Computed values

compound & space group & system & functional & remark & result \\
\hline
orthorhombic Mg$_2$ZnF$_6$ & Pnnm & conduction electrons & r2SCAN with spin–orbit coupling & - & maximum power factor per unit relaxation time (PF/τ) at 600 K 8.7 ×10¹⁰ W/(m K² s); maximum power factor per unit relaxation time (PF/τ) at 900 K 16 ×10¹⁰ W/(m K² s) \\
Ca3VN3 & Cmcm & holes & r2SCAN with spin–orbit coupling & The undoped crystal's own electrons and holes change the coefficient by 10 μV/K or more up to 10¹⁹ per cm³ at 900 K, and the second set's often at heavier doping and lower temperature too. Those values hang on the gap, and on giving electrons and holes the same relaxation time. r2SCAN usually makes a gap too narrow. HSE06 gives these bands a gap of 1.89 eV & maximum power factor per unit relaxation time (PF/τ) at 300 K 43 ×10¹⁰ W/(m K² s); maximum power factor per unit relaxation time (PF/τ) at 600 K 54 ×10¹⁰ W/(m K² s); maximum power factor per unit relaxation time (PF/τ) at 900 K 59 ×10¹⁰ W/(m K² s) \\
monoclinic Y$_2$Mo$_4$O$_{15}$ & P2$_1$/c & p-type transport & r2SCAN with spin–orbit coupling & The holes are so heavy that they may hop rather than move in bands, which the calculation assumes & maximum power factor per unit relaxation time (PF/τ) at 300 K 4.4 ×10¹⁰ W/(m K² s) \\
BiN2F5 & Immm & electrons & r2SCAN with spin–orbit coupling & - & maximum power factor per unit relaxation time (PF/τ) at 300 K 5.8 ×10¹⁰ W/(m K² s); maximum power factor per unit relaxation time (PF/τ) at 600 K 16 ×10¹⁰ W/(m K² s); maximum power factor per unit relaxation time (PF/τ) at 900 K 25 ×10¹⁰ W/(m K² s) \\
BaSr2(PO4)2 & R-3m & holes & r2SCAN with spin–orbit coupling & - & maximum power factor per unit relaxation time (PF/τ) at 300 K 21 ×10¹⁰ W/(m K² s); maximum power factor per unit relaxation time (PF/τ) at 600 K 25 ×10¹⁰ W/(m K² s); maximum power factor per unit relaxation time (PF/τ) at 900 K 24 ×10¹⁰ W/(m K² s) \\
monoclinic C$_8$H$_6$Br$_2$HgN$_4$ & P2$_1$/c & p-type transport & HSE06 with spin–orbit coupling & - & maximum power factor per unit relaxation time (PF/τ) at 300 K 7.1 ×10¹⁰ W/(m K² s); maximum power factor per unit relaxation time (PF/τ) at 600 K 16 ×10¹⁰ W/(m K² s); maximum power factor per unit relaxation time (PF/τ) at 900 K 20 ×10¹⁰ W/(m K² s) \\
orthorhombic TmPdAs & Pnma & p-type transport & HSE06 & - & maximum power factor per unit relaxation time (PF/τ) at 300 K 4.6 ×10¹⁰ W/(m K² s); maximum power factor per unit relaxation time (PF/τ) at 600 K 5.6 ×10¹⁰ W/(m K² s); maximum power factor per unit relaxation time (PF/τ) at 900 K 6.8 ×10¹⁰ W/(m K² s) \\
monoclinic HgPdP$_2$O$_7$ & C2/c & p-type transport & HSE06 with spin–orbit coupling & The holes are so heavy that they may hop rather than move in bands, which the calculation assumes & maximum power factor per unit relaxation time (PF/τ) at 300 K 12 ×10¹⁰ W/(m K² s); maximum power factor per unit relaxation time (PF/τ) at 600 K 14 ×10¹⁰ W/(m K² s); maximum power factor per unit relaxation time (PF/τ) at 900 K 12 ×10¹⁰ W/(m K² s) \\
C10H10LiNO3 & C2 & electrons & HSE06 with spin–orbit coupling & - & maximum power factor per unit relaxation time (PF/τ) at 300 K 13 ×10¹⁰ W/(m K² s); maximum power factor per unit relaxation time (PF/τ) at 600 K 16 ×10¹⁰ W/(m K² s); maximum power factor per unit relaxation time (PF/τ) at 900 K 16 ×10¹⁰ W/(m K² s) \\
glaserite-type K$_3$ScV$_2$O$_8$ & - & p-type transport & HSE06 with spin–orbit coupling & - & maximum power factor per unit relaxation time (PF/τ) at 300 K 27 ×10¹⁰ W/(m K² s); maximum power factor per unit relaxation time (PF/τ) at 600 K 36 ×10¹⁰ W/(m K² s); maximum power factor per unit relaxation time (PF/τ) at 900 K 38 ×10¹⁰ W/(m K² s) \\
rhombohedral InAlAs$_2$ & R3m & p-type transport & HSE06 with spin–orbit coupling & - & maximum PF/τ at 300 K with a Seebeck coefficient of at least 100 μV/K in magnitude 4.5 ×10¹⁰ W/(m K² s); maximum PF/τ at 600 K with a Seebeck coefficient of at least 100 μV/K in magnitude 20 ×10¹⁰ W/(m K² s) \\
tetragonal Rb$_2$ScSi$_4$O$_{10}$F & I4/m & conduction electrons & r2SCAN with spin–orbit coupling & - & maximum PF/τ at 300 K with a Seebeck coefficient of at least 100 μV/K in magnitude 3.0 ×10¹⁰ W/(m K² s); maximum PF/τ at 600 K with a Seebeck coefficient of at least 100 μV/K in magnitude 7.7 ×10¹⁰ W/(m K² s) \\